| compound | space group | method | screening wave vector [Å⁻¹] |
|---|---|---|---|
| orthorhombic LiInS2 | - | a fit to the RPA's screening (on r2SCAN's bands) | 1.19 |
| Cd4TeSeS2 | I-42m | a fit to the RPA's screening (on r2SCAN's bands) | 1.18 |
| Cu4HfTe4 | No. 121 | a fit to the RPA's screening (on r2SCAN's bands) | 1.25 |
| Sr3Ti2Si(BO3)6 | P-1 | a fit to the RPA's screening (on r2SCAN's bands) | 1.42 |
| spinel CdIn2Se4 | Fd-3m | a fit to the RPA's screening (on r2SCAN's bands) | 1.21 |